DFT results

| Compound | Symmetry | Method | Remark | Result |
|---|---|---|---|---|
| orthorhombic Eu1 In2 S2 Se2 | Cccm | r2SCAN+rVV10 | - | net moment per formula unit 0.00 μB |
| BiSnSe2Br | C2/m | r2SCAN+rVV10 | - | total spin moment per formula unit 0.00 μB |
| tetragonal Ag2 P2 Si1 | I-42d | r2SCAN+rVV10 | - | total spin moment 0.00 μB/formula unit |
| orthorhombic B1 Ni3 Pt7 | Cmcm | DFT (r2SCAN) | the magnetic order is undecided | total spin moment per formula unit 3.86 μB |
| Fe2O(SO4)F2 | Ima2 | DFT (PBE) | - | net moment 0.00 μB/formula unit |
| tetragonal Al1 F7 Fe1 Rb1 | P4mm | DFT (r2SCAN) | - | total magnetic moment per formula unit 0.00 μB |
| MgCu2-type SrAl2 | - | DFT (r2SCAN) | - | net moment per formula unit 0.00 μB |
| Y2FeC2 | C2/m | DFT (r2SCAN) | other calculations of this phase find no net moment | net magnetic moment 1.60 μB/formula unit |
| Ca2CrVO6 | C2/m | DFT (r2SCAN) | another spin order may be lower | total magnetic moment 3.0 μB/formula unit |
| Co2AgCu | P4mm | DFT (r2SCAN) | another spin order may be lower | magnetic moment per formula unit 3.66 μB |
| MnFeNi6 | P4/mmm | WC | - | total magnetic moment 10.07 μB/formula unit |
| Mn2PdGa8 | P4/mmm | DFT (r2SCAN) | - | total magnetization per formula unit 0.27 μB |